Computed values

Q: What does DFT-HSE06 give for ZrMn2O6 (P-31m) (external pressure of 10 GPa) (remark: not the ground state)?
A: The volume is 9.9 Å³ per atom.

Task: estimate the Meep, on r2SCAN with the gap of HSE06 result for AuO (Pbcn).
Answer: wire-grid extinction ratio at 193 nm 28.9 dB and wire-grid transmittance at 193 nm 28 %

Q: What does perturbation theory (r2SCAN) give for Zn2GeTe4 (I-4) (temperature: 600, bands: hse06, carriers: electrons, doping: 19)?
A: The electronic permittivity, as AMSET was given it is 10.5.

Q: What does DFT-r2SCAN give for SrHoSi4N7 (P63mc) (remark: 4f levels left out)?
A: The energy above hull is 0.0 meV/atom and the density is 5.03 g/cm³.

Task: estimate the DFT-PBEsol result for the (11-20) surface of KInH (R-3m) (5.1 Å film).
Answer: surface electron affinity 2.31 eV

Task: estimate the r2SCAN with HSE06 band edges result for nitrogen substituting for oxygen (N_O) in huntite-type NdGa3(BO3)4 (9e (0.59, 0, 0.5)) (remark: further charges may be stable).
Answer: unpaired electrons (charge 0) 1 and unpaired electrons (charge -1) 0.00

Task: estimate the DFT-r2SCAN result for Y11Ni4In9 (Cmmm).
Answer: elastic constant (C11) 124 GPa, elastic constant (C12) 39.7 GPa, elastic constant (C13) 52.5 GPa, elastic constant (C22) 120 GPa, elastic constant (C23) 54.6 GPa and elastic constant (C33) 95.8 GPa

Task: estimate the r2SCAN+rVV10 result for Cs3Tl2MgBr9 (P-3m1).
Answer: electrons per atom (filled shells, Cs 5p) 6.0, band centre from the Fermi level (filled shells, Cs 5p) -8.06 eV, electrons per atom (filled shells, Tl 6s) 1.5, band centre from the Fermi level (filled shells, Tl 6s) -5.32 eV, electrons per atom (filled shells, Tl 6p) 1.2 and electrons per atom (filled shells, Br 4p) 5.5

Task: estimate the DFT-r2SCAN result for MgInAlO4 (Imma).
Answer: mean electron mass 0.32 electron masses

Q: What does DFT-r2SCAN give for Hf3Zn3N (Fd-3m)?
A: The nearest neighbours (Hf–N) is 2.24 Å and the nearest neighbours (Zn–Zn) is 2.57 Å.

Q: What does r2SCAN+U+rVV10 give for CuMn2O5 (C2/c)?
A: The bulk modulus is 200 GPa.

Q: What does r2SCAN+rVV10 give for Zn3Mo2O9 (001) on a dysprosium oxytelluride (102) substrate?
A: The work of separation is 1.28 J/m², the shortest distance across is 1.91 Å and the interface dipole is 0.962 eV.

Q: What does DFT-r2SCAN give for Ba3Ca2Mg3 (Immm)?
A: The nearest neighbours (Ca–Mg) is 3.46 Å and the nearest neighbours (Ba–Mg) is 3.75 Å.

Q: What does DD-RSH-CAM give for Zn on Si's site in β-Si3N4 (P63/m) (remark: further charges may be stable)?
A: The emission width at 300 K (electron capture at charge -1) is 0.73 eV.

Task: estimate the DFT-r2SCAN result for PrMnCoSi2 (I-4m2) (remark: 4f moments left out).
Answer: net moment 0.00 μB per atom

Q: What does DFT-r2SCAN give for Zr6AlSb2 (P-62m)?
A: The width of hyperbolic range is 0.00 eV and the mean interband ε2 from 800 to 2500 nm is 34.

Q: What does DFT-HSE06 give for lead substituting for bismuth (Pb_Bi) in Bi2Ti4O11 (C2/c)?
A: The transition level above valence band (+1/-1) is 0.86 eV and the transition level below conduction band (+1/-1) is 2.74 eV.

Task: estimate the PBEsol+U result for Br substituting for O (next to 1 Sn and 2 Ti) in Sn2TiO4 (P42/mbc) (1 in 16).
Answer: net spin moment of the cell 1 μB and largest spin moment on one atom 0.458 μB

Q: What does r2SCAN+rVV10 give for Sr2Cu2ThSe5 (C2/m)?
A: The energy of formation is -1.62 eV per atom.

Task: estimate the r2SCAN with HSE06 band edges result for Y on Mg's site in YAgMgF6 (P42nm).
Answer: transition level above valence band (+1/-1) 3.50 eV and transition level below conduction band (+1/-1) 1.42 eV

Q: What does DFT-HSE06 give for Cs2MoF5 (P4/mmm) (-0.75% biaxial strain in the (001) plane) (remark: not the ground state)?
A: The computed band gap is 3.34 eV.

Task: estimate the DFT-r2SCAN result for KH2PO4 (Fdd2).
Answer: elastic constant (C44) 13.4 GPa, elastic constant (C55) 12.7 GPa and elastic constant (C66) 45.1 GPa

Q: What does DFT-r2SCAN give for ScHf5N5 (C2/m)?
A: The resistivity times mean free path along worst axis is 17.4 ×10⁻¹⁶ Ω m².

Task: estimate the DFT-r2SCAN result for Ca3AlP3 (Pnma).
Answer: elastic constant (C11) 83.7 GPa, elastic constant (C12) 37.9 GPa, elastic constant (C13) 30.2 GPa, elastic constant (C22) 127 GPa, elastic constant (C23) 31.7 GPa and elastic constant (C33) 91.8 GPa

Task: estimate the r2SCAN+U result for MgFeV(P2O7)2 (P1).
Answer: energy above hull 37 meV/atom and density 3.17 g/cm³

Q: What does DD-RSH-CAM with spin-orbit coupling give for Na4TeO5 (P-1)?
A: The computed band gap is 6.50 eV.

Task: estimate the r2SCAN+rVV10 result for erbium antimonide (100) on a distrontium germanide (001) substrate (remark: this method failed a lab check: work of separation).
Answer: work of separation 0.859 J/m²

Task: estimate the DFT-r2SCAN result for alpha-MnBi.
Answer: density 9.01 g/cm³, energy above competing phases -45 meV/atom, cohesive energy 2.80 eV/atom and states at Fermi level 0.37 per eV per atom
When it is measured, the density is 9.013 g/cm³ (low-temperature phase (LTP), calculated from unit cell).

Task: estimate the DFT-r2SCAN result for CuAl3As2S2 (P-4m2) (remark: doubtful).
Answer: mean electron mass 0.33 electron masses

Task: estimate the r2SCAN+rVV10 result for VIn31Sn16Se16 (P2).
Answer: shear modulus 17 GPa and Young's modulus 44 GPa

Task: estimate the DFT-r2SCAN result for Ba2Pt5Ga4 (Fmmm).
Answer: unscreened plasma energy of free electrons 3.10 eV, least unscreened plasma energy over polarisations 2.11 eV, lowest plasmon 11.74 eV, plasmonic quality −ε1/ε2 at 633 nm 0.56 and sunlight absorbed by an opaque piece 40 %

Q: What does DFT-r2SCAN give for Ag2PdPt3S8 (P2/m) (at 300 K)?
A: The lattice thermal conductivity is 4.7 W/(m K), the isotopically pure lattice thermal conductivity is 4.7 W/(m K), the lattice thermal conductivity in 100 nm grains is 2.5 W/(m K), the lattice thermal diffusivity is 2.4 mm²/s, the isochoric heat capacity is 1.91 MJ/(m³ K) and the heat capacity weighted anharmonic linewidth percent of frequency is 1.1.